| formula | space group | method | result |
|---|---|---|---|
| Tl4Ir7Pr23 | P63mc, no. 186 | DFT-r2SCAN | volume of the conventional unit cell 2024 Å³; number of atoms in the cell 68 |
| RhBa4AsBrCl | P2/m, no. 10 | DFT-PBEsol | volume of the conventional unit cell 274.2 Å³; number of formula units Z 1 |
| CuScSi | Cmcm, no. 63 | PET-OMat-S (machine-learned potential) | volume of the conventional unit cell 191.1 Å³; number of formula units Z 4; volume per atom 15.93 Å³ |
| GeSi3 | P2/m | PET-OMAD-S (machine-learned potential) | volume of the conventional unit cell 164.9 Å³; number of atoms in the cell 8 |
| Bi2AgMnNa3 | C2, no. 5 | r²SCAN+rVV10 | volume of the conventional unit cell 731.6 Å³; number of formula units Z 4 |
| Ni5Co2Fe2 | C2/m, no. 12 | DFT-PBEsol | volume of the conventional unit cell 190.2 Å³; number of atoms in the cell 18 |
| Ga2Pt2La | P4/nmm, no. 129 | DFT-PBEsol | volume of the conventional unit cell (10 atoms) 191.0 Å³ |
| C14H15ClO2S | P-1, no. 2 | r²SCAN+rVV10 | volume of the conventional unit cell (66 atoms) 614.5 Å³; volume per atom 9.310 Å³ |
| K8TiPbO8 | P1 | DFT-PBEsol | volume of the conventional unit cell (Z = 1) 354.5 Å³ |
| Mn5V3Ti4 | Amm2, no. 38 | DFT-r2SCAN | volume of the conventional unit cell 340.1 Å³; number of formula units Z 2 |
| Rb2Mg5P4 | Cmcm | DFT-r2SCAN | volume of the conventional unit cell (Z = 4) 1033 Å³; volume per atom 23.47 Å³ |
| Co2CrVTa2 | C2/m, no. 12 | r²SCAN+rVV10 | volume of the conventional unit cell (12 atoms) 157.9 Å³ |